Cs3ClBr2 (space group P-3m1, no. 164) | HSE06 | lowest zone-center optical phonon frequency (negative if imaginary) 35.26 cm-1
ordered CuIn0.5Al0.5Se2 (space group I-4, no. 82), +1.5% biaxial strain in the (001) plane | HSE06 | lowest zone-center optical phonon frequency (negative if imaginary) 59.27 cm-1
ordered Cs0.5Na0.5InO (space group Cm, no. 8) | PBEsol | lowest zone-center optical phonon frequency (negative if imaginary) 56.51 cm-1 | ⟨ε∞⟩ 6.203 | polarization-averaged long-wavelength refractive index 2.491
In4Al3P6Bi (space group Cm) | PBEsol | lowest zone-center optical phonon frequency (negative if imaginary) 35.22 cm-1
RbC2O2 (space group C2/m), on the lattice of CsC2O2 | r2SCAN | lowest zone-center optical phonon frequency (negative if imaginary) 42.47 cm-1 | ⟨ε∞⟩ 2.381 | polarization-averaged long-wavelength refractive index 1.543
Sr2PdPtBi2 (space group Pc) | HSE06 | lowest zone-center optical phonon frequency (negative if imaginary) 31.12 cm-1
cubic BaF2 (space group Fm-3m, no. 225) | PET-OMat-S (machine-learned potential) | lowest zone-center optical phonon frequency (negative if imaginary) 172.1 cm-1 | average lattice thermal conductivity at 300 K 5.223 W/mK | average lattice thermal conductivity of the isotopically pure crystal at 300 K 5.233 W/mK [measured: thermal conductivity 11 W/(m K) (single crystal, 300 K)]
ScPt2Ni (space group P4/mmm, no. 123) | optPBE-vdW | lowest zone-center optical phonon frequency (negative if imaginary) 101.7 cm-1